Computed values

Crystal, Symmetry, Method, Result
cubic LaAlO₃, -, r2SCAN+rVV10, volume of the unit cell (5 atoms) 53.85 Å³
Hf3SnC, Pm-3m, LAK, volume of the unit cell (Z = 1) 93.54 Å³